Boltzmann equation in r2SCAN+U predicts that Ni3O4 (Cmmm) (temperature: 300) (remark: without scattering by spins) has a r2SCAN+U direction-averaged lattice thermal conductivity κL at 300 K of 23.7 W m⁻¹ K⁻¹ and a r2SCAN+U BTE phonon thermal conductivity κph in the direction of poorest heat conduction at 300 K of 17.45 W m⁻¹ K⁻¹.